{"compound": "NaCl-type CaSe", "expt.": "heat capacity = 48.1 J/(mol K) (B1, 298.15 K), standard entropy = 69 J/(mol K) (cubic)", "method": "DFT-PBEsol", "mean coefficient of linear thermal expansion at T = 300 K [ppm/K]": 14.61, "heat-capacity-weighted average of the mode Grüneisen parameters at 300 K": 1.466, "isobaric heat capacity C_p at T = 300 K [J/(mol K)]": 48.48, "298.15 K entropy [J/(mol K)]": 69.84}
{"compound": "BiSr2", "space_group": "No. 139", "method": "DFT-PBEsol", "softest optical mode frequency at q = 0 (negative if unstable) [1/cm]": 46.73, "mean coefficient of linear thermal expansion at T = 300 K [ppm/K]": 20.16, "linear thermal expansion coefficient perpendicular to the c axis at 300 K [ppm/K]": 23.82, "c-axis coefficient of thermal expansion (CTE) at 300 K [ppm/K]": 12.85, "heat-capacity-weighted average of the mode Grüneisen parameters at 300 K": 1.500, "isobaric heat capacity C_p at T = 300 K [J/(mol K)]": 75.81}
{"compound": "CdZnSeTe", "space_group": "R3m", "method": "DFT-PBEsol", "softest optical mode frequency at q = 0 (negative if unstable) [1/cm]": 35.00, "mean coefficient of linear thermal expansion at T = 300 K [ppm/K]": 7.471, "heat-capacity-weighted average of the mode Grüneisen parameters at 300 K": 0.756, "isobaric heat capacity C_p at T = 300 K [J/(mol K)]": 97.00, "298.15 K entropy [J/(mol K)]": 171.04}
{"compound": "rock-salt YBi", "space_group": "Fm-3m", "method": "PET-OMAD-S (machine-learned potential)", "mean coefficient of linear thermal expansion at T = 300 K [ppm/K]": 13.25, "heat-capacity-weighted average of the mode Grüneisen parameters at 300 K": 1.716, "isobaric heat capacity C_p at T = 300 K [J/(mol K)]": 49.72, "298.15 K entropy [J/(mol K)]": 89.20}
{"compound": "Ca2NiFeO6", "space_group": "R-3", "method": "r2SCAN+U, harmonic, at constant volume", "vibrational heat capacity C_v at 298 K from r2SCAN+U harmonic phonons [J/(mol K)]": 204}
{"compound": "Tb3Rh4In", "space_group": "P4/mmm", "method": "a learned potential, quasi-harmonic to first order, at constant pressure, on a structure that the potential relaxed and DFT didn't", "constant-pressure heat capacity at 300 K from a machine-learning potential [J/(mol K)]": 197.6}
{"compound": "GaBP2", "space_group": "P3m1", "method": "PET-OMAD-S (machine-learned potential)", "298.15 K entropy [J/(mol K)]": 79.24}
{"compound": "AlPd2Li", "space_group": "No. 139", "method": "PBEsol, harmonic", "ratio of upper to lower edge frequency of the lowest phonon band gap (PBEsol, 1 if no gap)": 1.52, "harmonic ZPVE at the GGA-PBEsol level [meV/atom]": 44.8, "S_vib (298 K, PBEsol) [J/(mol K)]": 107.2, "isochoric heat capacity at T = 298 K from harmonic lattice dynamics (DFT-PBEsol) [J/(mol K)]": 87.2}
{"compound": "AlIrAgTi", "space_group": "No. 216", "method": "DFT-PBEsol", "softest optical mode frequency at q = 0 (negative if unstable) [1/cm]": 88.34, "mean coefficient of linear thermal expansion at T = 300 K [ppm/K]": 10.82, "heat-capacity-weighted average of the mode Grüneisen parameters at 300 K": 2.286, "isobaric heat capacity C_p at T = 300 K [J/(mol K)]": 97.24, "298.15 K entropy [J/(mol K)]": 142.36}
{"compound": "Y2BaO4", "space_group": "No. 227", "method": "PBEsol, harmonic, at constant volume", "isochoric heat capacity at T = 298 K from harmonic lattice dynamics (DFT-PBEsol) [J/(mol K)]": 147.7}
{"compound": "PbCa3Se4", "space_group": "No. 221", "method": "PET-OMAD-S (machine-learned potential)", "mean coefficient of linear thermal expansion at T = 300 K [ppm/K]": 15.57, "heat-capacity-weighted average of the mode Grüneisen parameters at 300 K": 1.567, "isobaric heat capacity C_p at T = 300 K [J/(mol K)]": 197.04, "298.15 K entropy [J/(mol K)]": 317.12}
{"compound": "Co9Se8", "space_group": "No. 225", "method": "PBEsol+DMFT at 600 K with a fixed double counting", "spectral weight on magnetic ions normalised to the total at the poorer edge of the DMFT energy gap, assigned 0 if there is no gap or a broad band sets it [%]": 0.0, "electronic heat capacity coefficient by DMFT [mJ/(mol K²)]": 34}
{"compound": "Zn2CdO3", "space_group": "No. 119", "method": "DFT-PBEsol", "softest optical mode frequency at q = 0 (negative if unstable) [1/cm]": 72.45, "mean coefficient of linear thermal expansion at T = 300 K [ppm/K]": 2.909, "heat-capacity-weighted average of the mode Grüneisen parameters at 300 K": 0.438, "isobaric heat capacity C_p at T = 300 K [J/(mol K)]": 123.54, "298.15 K entropy [J/(mol K)]": 149.82}
{"compound": "Ti3SbN", "space_group": "Cmcm", "method": "PBEsol+DMFT at 600 K with a fixed double counting", "spectral weight on magnetic ions normalised to the total at the poorer edge of the DMFT energy gap, assigned 0 if there is no gap or a broad band sets it [%]": 0.0, "electronic heat capacity coefficient by DMFT [mJ/(mol K²)]": 12.5}
{"compound": "MoSb", "space_group": "No. 187", "method": "PET-OMAD-S (machine-learned potential)", "softest optical mode frequency at q = 0 (negative if unstable) [1/cm]": 237.1, "mean coefficient of linear thermal expansion at T = 300 K [ppm/K]": 6.541, "heat-capacity-weighted average of the mode Grüneisen parameters at 300 K": 1.348, "isobaric heat capacity C_p at T = 300 K [J/(mol K)]": 47.10, "298.15 K entropy [J/(mol K)]": 63.68}
{"compound": "HgTlLiTe2", "space_group": "No. 119", "system": "element: Tl", "method": "PBEsol, harmonic", "ratio of upper to lower edge frequency of the lowest phonon band gap (PBEsol, 1 if no gap)": 1.14, "harmonic ZPVE at the GGA-PBEsol level [meV/atom]": 18.9, "S_vib (298 K, PBEsol) [J/(mol K)]": 265.0, "isochoric heat capacity at T = 298 K from harmonic lattice dynamics (DFT-PBEsol) [J/(mol K)]": 120.5, "phonon band centre of the Tl sublattice (DFT-PBEsol) [1/cm]": 25}
{"compound": "Tb2GeTe", "space_group": "No. 166", "method": "PBEsol, quasi-harmonic to first order, at constant pressure, with the electrons' part, if any", "C_p at 300 K (PBEsol) [J/(mol K)]": 98.8}
{"compound": "AlInN2", "space_group": "No. 160", "method": "DFT-PBEsol", "298.15 K entropy [J/(mol K)]": 66.04}
{"compound": "InNaS2", "space_group": "No. 166", "method": "PET-OMAD-S (machine-learned potential)", "mean coefficient of linear thermal expansion at T = 300 K [ppm/K]": 21.47, "heat-capacity-weighted average of the mode Grüneisen parameters at 300 K": 1.610, "isobaric heat capacity C_p at T = 300 K [J/(mol K)]": 96.44, "298.15 K entropy [J/(mol K)]": 130.28}
{"compound": "InAlZnSe4", "space_group": "No. 82", "method": "DFT-PBEsol", "average electronic part of the relative permittivity": 7.497, "mean coefficient of linear thermal expansion at T = 300 K [ppm/K]": 7.950, "heat-capacity-weighted average of the mode Grüneisen parameters at 300 K": 0.595, "isobaric heat capacity C_p at T = 300 K [J/(mol K)]": 164.29, "298.15 K entropy [J/(mol K)]": 255.22, "directionally averaged long-wavelength refractive index": 2.738}
{"compound": "W2Te3O15", "space_group": "No. 15", "method": "r2SCAN, harmonic", "phonon entropy at 298 K calculated with r2SCAN [J/(mol K)]": 338, "lowest r2SCAN phonon frequency at zone-boundary points q = G/2 (negative if imaginary) [1/cm]": 26, "highest Γ-point phonon frequency without LO-TO splitting (r2SCAN) [1/cm]": 1061, "r2SCAN phonon frequency averaged over all modes [1/cm]": 409, "zero-point energy (ZPE) calculated with r2SCAN [meV/atom]": 76.1, "frequency of the most unstable phonon mode from r2SCAN (negative, or 0 if all modes are stable) [1/cm]": 0}
{"compound": "B1 CsCl", "expt.": "CsCl (CsCl type, Pm-3m): Grüneisen parameter = 2.03 (298 K); CsCl (Pm-3m): linear thermal expansion coefficient = 46 10⁻⁶/K, standard entropy = 23.3 cal/(mol K) (298.15 K); CsCl (bcc, Pm-3m): heat capacity = 52.5 J/(mol K) (298 K)", "method": "DFT-PBE", "mean coefficient of linear thermal expansion at T = 300 K [ppm/K]": 42.40, "heat-capacity-weighted average of the mode Grüneisen parameters at 300 K": 1.689, "isobaric heat capacity C_p at T = 300 K [J/(mol K)]": 52.50, "298.15 K entropy [J/(mol K)]": 108.28}
{"compound": "Ta3GdH8", "space_group": "No. 221", "system": "element: H", "method": "a learned potential, harmonic, on a structure that the potential relaxed and DFT didn't", "MLIP ratio of the top to the bottom of the first phonon gap (1 if gapless)": 5.63, "E_ZP (ML potential) [meV/atom]": 160.9, "vibrational entropy at 298 K from a machine-learning potential [J/(mol K)]": 170, "H-projected average phonon frequency ⟨ω⟩ (ML potential) [1/cm]": 1238, "rms displacement of H along one axis at 298 K from a machine-learned potential [angstrom]": 0.132}
{"compound": "Sc4OSe5", "space_group": "No. 12", "system": "element: O", "method": "a learned potential, harmonic, at constant volume, on a structure that the potential relaxed and DFT didn't", "lattice specific heat C_v at 298 K (harmonic phonons, ML potential) [J/(mol K)]": 228}
{"compound": "Heusler Ga2IrLi", "system": "P = 12 GPa", "method": "DFT-PBEsol", "softest optical mode frequency at q = 0 (negative if unstable) [1/cm]": 183.1, "mean coefficient of linear thermal expansion at T = 300 K [ppm/K]": 8.407, "heat-capacity-weighted average of the mode Grüneisen parameters at 300 K": 1.687, "isobaric heat capacity C_p at T = 300 K [J/(mol K)]": 90.96, "298.15 K entropy [J/(mol K)]": 120.36}
{"compound": "LBO (LiB3O5)", "space_group": "Pna21", "expt.": "heat capacity = 126.5 J/(mol K) (single crystal, 298 K)", "method": "r2SCAN, quasi-harmonic to first order, at constant pressure, with the electrons' part, if any", "C_p(300 K) from r2SCAN [J/(mol K)]": 117.9}
{"compound": "Rh3Nb", "space_group": "No. 221", "method": "DFT-PBEsol", "softest optical mode frequency at q = 0 (negative if unstable) [1/cm]": 156.7, "mean coefficient of linear thermal expansion at T = 300 K [ppm/K]": 7.332, "heat-capacity-weighted average of the mode Grüneisen parameters at 300 K": 2.243, "isobaric heat capacity C_p at T = 300 K [J/(mol K)]": 96.72, "298.15 K entropy [J/(mol K)]": 121.84}
{"compound": "YKO2", "space_group": "No. 166", "method": "DFT-PBEsol", "298.15 K entropy [J/(mol K)]": 95.56}
{"compound": "TlYTe2", "space_group": "No. 166", "method": "PET-OMAD-S (machine-learned potential)", "softest optical mode frequency at q = 0 (negative if unstable) [1/cm]": 45.06, "mean coefficient of linear thermal expansion at T = 300 K [ppm/K]": 19.08, "linear thermal expansion coefficient perpendicular to the c axis at 300 K [ppm/K]": 25.96, "c-axis coefficient of thermal expansion (CTE) at 300 K [ppm/K]": 5.327, "heat-capacity-weighted average of the mode Grüneisen parameters at 300 K": 1.624, "isobaric heat capacity C_p at T = 300 K [J/(mol K)]": 100.72}
{"compound": "Ti2O3(C2O4)", "space_group": "C2/m", "method": "r2SCAN+rVV10, harmonic, at constant volume", "harmonic heat capacity at 298 K by r2SCAN [J/(mol K)]": 174}
{"compound": "rutile GeO2", "space_group": "No. 136", "expt.": "standard entropy = 39.71 J/(mol K) (tetragonal, 298 K)", "method": "DFT-PBEsol", "298.15 K entropy [J/(mol K)]": 42.93}
{"compound": "AlGaN2", "space_group": "No. 123", "method": "PET-OMAD-S (machine-learned potential)", "softest optical mode frequency at q = 0 (negative if unstable) [1/cm]": 231.5, "mean coefficient of linear thermal expansion at T = 300 K [ppm/K]": 9.736, "linear thermal expansion coefficient perpendicular to the c axis at 300 K [ppm/K]": 9.014, "c-axis coefficient of thermal expansion (CTE) at 300 K [ppm/K]": 11.18, "heat-capacity-weighted average of the mode Grüneisen parameters at 300 K": 1.951, "isobaric heat capacity C_p at T = 300 K [J/(mol K)]": 74.76}